First-principles data

Formula	Space group	Theory	Remark	net magnetisation per formula unit [μB]
EuHBr	P4/nmm	TASK	-	7.00
Hf3Cr2C4N	R3m	rMS-RPBEl	doubtful: the result may owe much to the strain of another method's geometry; another spin order may be lower	3.89
Ag2Cr3TaO8	P6_3mc	r²SCAN	another spin order may be lower	9.00
Li2HfO3	C2/m	r²SCAN+rVV10	-	0.00
LiTl2IrO6	C2/m	r²SCAN	-	1.91
NaYbP2S6	P-1	r²SCAN	-	1.0
Cr3MoSe8	Pm	r²SCAN+rVV10	-	0.00
Be2Ni3F13	P-1	r²SCAN+U	the magnetic order is undecided	3.00